LuFe6Ga6 (space group Immm) by DFT (r2SCAN) → total spin moment per formula unit 13.02 μB
Bi16CrO56Sn15 (space group P-1) by DFT (r2SCAN) (remark: the magnetic order is undecided) → total spin moment per formula unit 2.00 μB
CV4 (space group I41/amd) by DFT (r2SCAN) → total spin moment per formula unit 0.00 μB
Cu3KTe2 (space group P63/mmc) by DFT (r2SCAN) → total spin moment per formula unit 0.00 μB
Cr2MgO4 (space group Fd-3m) by RPBE (remark: in its own antiferromagnetic order) → total spin moment per formula unit 0.00 μB
Ca2O7Si2Sr (space group I4/mmm) by DFT (r2SCAN) → total spin moment per formula unit 0.00 μB
B2 AuCd by DFT (r2SCAN) → total spin moment per formula unit 0.00 μB
O20Sn9Ti (space group C2/m) by DFT (r2SCAN) → total spin moment per formula unit 0.00 μB
γ-FeLiO2 by DFT (PBE) (remark: not the ground state) → total spin moment per formula unit 3.43 μB
CoILi2O6 (space group P-1) by r2SCAN+U → total spin moment per formula unit 0.00 μB
CoNiSi (space group Pnma) by DFT (r2SCAN) → total spin moment per formula unit 0.6 μB
Pd4NiCu3 (space group P4/mmm) by DFT (r2SCAN) (remark: other calculations of this phase find no net moment) → total spin moment per formula unit 1.58 μB
CuMgO8Se2 (space group P21/c) by r2SCAN+U → total spin moment per formula unit 0.00 μB
CsInSe6Sn2 (space group P1) by DFT (r2SCAN) → total spin moment per formula unit 0.00 μB
ErFe3N4 (space group P4/mmm) by DFT (r2SCAN) (remark: 4f moments left out) → total spin moment per formula unit 0.00 μB
Fe2InI8 (space group Cm) by r2SCAN+U+rVV10 → total spin moment per formula unit 0.00 μB
CoCuTi (space group I4mm) by DFT (r2SCAN) → total spin moment per formula unit 0.64 μB
C4Ca2Mg3W (space group P-3m1) by r2SCANh → total spin moment per formula unit 0.00 μB
AuO6P2 (space group C2/c) by DFT (r2SCAN) → total spin moment per formula unit 0.00 μB
Ta2Co3Ni (space group R-3m) by DFT (r2SCAN) → total spin moment per formula unit 5.27 μB
Li5RuO5 (space group C2/m) by DFT (r2SCAN) → total spin moment per formula unit 0.00 μB
BaCoSi (space group P4/nmm) by r2SCAN+rVV10 → total spin moment per formula unit 0.35 μB
Ba2FeTaO6 (space group P4/mmm) by hybrid DFT (HSE06) (remark: other calculations of this phase find no net moment) → total spin moment per formula unit 5.0 μB
LaMoO4 (space group P4/nmm) by r2SCAN+U → total spin moment per formula unit 0.00 μB
NaO5SbTi (space group Cc) by DFT (r2SCAN) → total spin moment per formula unit 0.00 μB
InMg2N4P (space group Pc) by DFT (r2SCAN) → total spin moment per formula unit 0.00 μB
Y4ON3 (space group Pm-3m) by DFT (r2SCAN) → total spin moment per formula unit 0.00 μB
MoNb2O10Ti (space group P21/m) by rev-vdW-DF2 → total spin moment per formula unit 0.00 μB
Al8Ca3Gd (space group R3m) by PBE+U → total spin moment per formula unit 0.00 μB
BaMn2Sb2 (space group P-3m1) by DFT (r2SCAN) → total spin moment per formula unit 0.00 μB
AlCGaTi6 (space group F-43m) by mBEEF (remark: another spin order may be lower) → total spin moment per formula unit 2.36 μB
Au2CrF6Tl (space group Fm-3m) by PBE+U → total spin moment per formula unit 0.00 μB